First-principles data

TiIn2MnO6 (#146) by r2SCAN+U => phonon cutoff frequency 684 cm^-1, highest LO phonon frequency at Γ 673 cm^-1, average phonon frequency 337 cm^-1, Debye temperature θ_D from the average phonon frequency 646 K, largest gap in the vibrational density of states (VDOS) 9 cm^-1, vibrational energy at 0 K 62.6 meV atom⁻¹
LiYS2 (R-3m) by r2SCAN => phonon cutoff frequency 361 cm^-1, highest LO phonon frequency at Γ 361 cm^-1, average phonon frequency 197 cm^-1, Debye temperature θ_D from the average phonon frequency 379 K, largest gap in the vibrational density of states (VDOS) 0 cm^-1, vibrational energy at 0 K 36.7 meV atom⁻¹
Ta2EuBa3O9 (#164) by r2SCAN (remark: has imaginary modes; may be too low, without LO-TO splitting) => phonon cutoff frequency 803 cm^-1
Mn6Si2B (#189) by r2SCAN => phonon cutoff frequency 615 cm^-1, average phonon frequency 268 cm^-1, Debye temperature θ_D from the average phonon frequency 513 K, largest gap in the vibrational density of states (VDOS) 164 cm^-1, vibrational energy at 0 K 49.8 meV atom⁻¹, constant-volume specific heat capacity at 298 K 0.487 J/(g K)